- AgZn3InS5 (P1), holes: r²SCAN with spin–orbit coupling Seebeck coefficient (1e+18 cm⁻³ doping, 900 K) 723 uV/K, Seebeck coefficient (1e+19 cm⁻³ doping, 900 K) 525 uV/K, Seebeck coefficient (1e+20 cm⁻³ doping, 900 K) 329 uV/K, Seebeck coefficient (1e+21 cm⁻³ doping, 900 K) 145 uV/K
- HfZrAu (I4mm): DFT-r2SCAN quadrupole asymmetry parameter for hafnium 0.00, EFG V$_{zz}$ (Zr) 0.21 ×10²¹ V/m², quadrupole asymmetry parameter for zirconium 0.00